Computed values

r2SCAN predicts that ZrCoNiSi2 (zirconium cobalt nickel silicide) (I-4m2) has a cell volume (Z = 2) of 135.6 Å³.
r²SCAN+rVV10 gives Pm2AgHg (Fm-3m) a cell volume of 413.6 Å³, a number of atoms in the cell of 16 and a volume per atom of 25.85 Å³.
r²SCAN+rVV10 predicts that Ba3Na3SbAs2 (P-62m) has a cell volume (Z = 1) of 281.3 Å³.
r2SCAN gives ZrTa4N (zirconium tantalum nitride) (I4/mmm) a cell volume (Z = 2) of 197.4 Å³ and a volume per atom of 16.45 Å³.
PBEsol predicts that Ba4ScSbTa2O12 (P4/mmm) has a cell volume of 285.3 Å³ and a number of formula units Z of 1.
r²SCAN+U+rVV10 gives NiHPO4·4H2O (P1) a cell volume of 135.3 Å³ and a number of atoms in the cell of 19.
r²SCAN+rVV10 gives vacancy-ordered double perovskite rubidium hexabromoplatinate (Fm-3m) a cell volume of 1108 Å³ and a number of atoms in the cell of 36.
PBEsol gives La2AsN (P4/mmm) a cell volume (Z = 1) of 95.14 Å³.
MS-B86bl gives Nb4IrRhAl6 (P-3m1) a cell volume of 185.7 Å³, a number of atoms in the cell of 12 and a volume per atom of 15.48 Å³.
MACE-MPA-0 (machine-learned potential) predicts that intermetallic Sr2IrCd2 (C2/m) has a cell volume of 582.2 Å³, a number of atoms in the cell of 20 and a volume per atom of 29.11 Å³.
PW91 predicts that wüstite (iron(II) oxide) has a cell volume of 80.32 Å³ and a number of formula units Z of 4.
r2SCAN gives NbAg2SbO6 (C2/m) a cell volume (40 atoms) of 567.6 Å³.